* orthorhombic LaRbF$_4$ (Pnma), at T = 300 K: r²SCAN lattice thermal conductivity within one 100 nm grain (a) 1.6 W/(m K), lattice thermal conductivity within one 100 nm grain (b) 2.4 W/(m K), lattice thermal conductivity within one 100 nm grain (c) 1.1 W/(m K)
* WPdPt (Cmcm): HSE density of states within about 0.2 eV of the Fermi level 0.483 states/eV per atom
* CaCuScTe2Se (Cmcm): HSE calculated band gap 1.0 eV
* monoclinic BiTl$_2$P$_2$S$_7$ (C2/c): r2SCAN+rVV10 electron density of states mass 2.1 m_e, effective density of conduction states at 300 K 7.6e+19 per cm³, distance to the next conduction band 0.00 eV, hole mass 2.9 m_e, hole density of states mass 5.1 m_e, effective density of valence states at 300 K 2.9e+20 per cm³
* monoclinic Sn$_3$Au$_4$Ag$_2$ (C2/m): r²SCAN formation energy 0.0 eV/atom
* MgSn2O5 (Cmcm), interstitial Mg, in the growth that favours it most: r2SCAN with HSE06 band edges (remark: further charges may be stable) formation energy with Fermi level at valence band top (charge +2) -5.15 eV, formation energy with Fermi level at valence band top (charge +1) -1.74 eV, formation energy with Fermi level at valence band top (charge 0) 1.81 eV
* triclinic C$_6$H$_5$BrN$_2$ (P$\bar{1}$), at a pressure of 4 GPa: r2SCAN+D3(BJ) (remark: doubtful: the cell isn't fully relaxed) calculated band gap 1.9 eV
* trigonal MoTeSe (P$\bar{3}$m1): HSE calculated band gap 0.9 eV
* monoclinic Ti$_2$ZrO$_6$ (Cm): r²SCAN calculated non-polar reference's band gap 3.38 eV
* Zn3GaB6PO12 (R3m): r²SCAN (remark: signs depend on the cell's orientation) piezoelectric strain coefficient (d15) 0.9 pC/N, piezoelectric strain coefficient (d22) -0.6 pC/N, piezoelectric strain coefficient (d31) 0.3 pC/N, piezoelectric strain coefficient (d33) -0.3 pC/N
* orthorhombic ZrSc$_2$La (Pmmm): r²SCAN width of hyperbolic range 0.00 eV, mean interband ε2 from 800 to 2500 nm 43
* orthorhombic Sn$_3$Ni$_7$Y$_2$ (Cmce): r²SCAN nearest neighbours (Ni–Ni) 2.35 Å, nearest neighbours (Ni–Sn) 2.52 Å, nearest neighbours (Y–Ni) 2.89 Å